Compound; Symmetry; Functional; Unit cell volume [Å³]; Number of formula units Z; Volume per atom [Å³]
CsGaO2; Immm, no. 71; DFT-r2SCAN; 344.5; 4; 21.53